Simulation summary

Q: What does r2SCAN meta-GGA give for GaN₄Ti₃ (Pm3̄m)?
A: The cell volume (8 atoms) is 77.03 Å³.

Q: What does SCAN give for B20 CoSi (P213)?
A: The cell volume is 83.19 Å³, the number of atoms in the cell is 8 and the volume per atom is 10.40 Å³.